1. Co₂NiPtB₄ (space group Cm, monoclinic): rVV10 electronic DOS in a window of about ±0.4 eV centered on the Fermi energy 0.440 states/eV per atom
2. rhombohedral iron(III) fluoride: r²SCAN+U energy difference from the first conduction band to the next with the same spin 0.00 eV, hole effective mass 2.8 m0, hole DOS effective mass 7.0 m0, effective valence band density of states (300 K) 4.7e+20 cm⁻³, E(VB) − E(VB−1) in the spin channel of the valence-band maximum 0.06 eV
3. CsK₂FeH₆ (space group I4/mmm, tetragonal): r2SCAN meta-GGA average net Bader charge per Cs atom 0.77 e, average net Bader charge per K atom 0.80 e, average net Bader charge per Fe atom 0.70 e, average net Bader charge per H atom -0.51 e
4. Mg2Si2P3Bi (space group C2): QSGW calculated E_g^dir 1.579 eV
5. YCo2Si (space group Pnma): r2SCAN meta-GGA net magnetization 0.00 Bohr magnetons per atom
6. LuPtGa (space group Pnma): r2SCAN meta-GGA wavelength of the dip in reflectivity 440 nm, reflectance at the dip 39 %
7. Er₂SiBr₂ (space group P-3m1, trigonal): r²SCAN+rVV10 V/N 27.6 A^3/atom
8. La₄Si₂O₇S₃ (space group I4₁/amd, tetragonal): r2SCAN meta-GGA calculated energy gap 2.98 eV
9. TlS₃Br (space group P-1, triclinic): r²SCAN+rVV10 shifted to the HSE06 gap calculated absorption threshold measured from the band-gap energy 0.34 eV, direct optical absorption onset E_onset at 10 μm⁻¹ 3.25 eV, direct absorption coefficient at 589 nm 0.00 per μm, theoretical maximum power conversion efficiency of a 0.5 μm thick solar cell from direct absorption 8.1 %
10. CaNb₆Sn₆ (space group P6/mmm, hexagonal): rev-vdW-DF2 electronic DOS in a window of about ±0.4 eV centered on the Fermi energy 0.527 states/eV per atom
11. iron(II) sulfite (space group Pnma, orthorhombic): r²SCAN+U shifted to the HSE06 gap refractive index at 589 nm for light polarized along a 1.86, refractive index along the b axis at 589 nm 2.00, c-axis refractive index at 589 nm 1.96
12. Nb₃PoI₇ (space group P3m1, trigonal): HSE06 hybrid DFT calculated monolayer bandgap E_g 1.34 eV